First-principles data

r²SCAN+rVV10 shifted to the HSE06 gap gives K2SnS3 (P-1, triclinic) a long-wavelength limit of the optical refractive index n∞ of 2.01, a high-frequency relative permittivity of 4.05, a n(589 nm) of 2.10, a Δn (long-wavelength limit) of 0.125, a birefringence at 589 nm of 0.141 and a V-number of 16.
r²SCAN shifted to the HSE06 gap gives Pr4O4(PO4)Cl (Pmn21, orthorhombic) a long-wavelength limit of the optical refractive index n∞ of 1.88, a high-frequency relative permittivity of 3.55, a n(589 nm) of 1.91, a Δn (long-wavelength limit) of 0.056, a birefringence at 589 nm of 0.060 and a V-number of 46.
r²SCAN+rVV10 shifted to the HSE06 gap predicts that CsPuGeTe3 (P21/m) has a long-wavelength limit of the optical refractive index n∞ of 2.79, a high-frequency relative permittivity of 7.77, a n(589 nm) of 2.99, a Δn (long-wavelength limit) of 0.560, a birefringence at 589 nm of 0.417 and a direct absorption edge (α = 1 μm⁻¹) of 1.37 eV.
r²SCAN+rVV10 shifted to the HSE06 gap predicts that Cs3AtO4 (Imm2) has a long-wavelength limit of the optical refractive index n∞ of 1.86, a high-frequency relative permittivity of 3.45, a n(589 nm) of 1.91, a Δn (long-wavelength limit) of 0.147, a birefringence at 589 nm of 0.174 and a V-number of 20.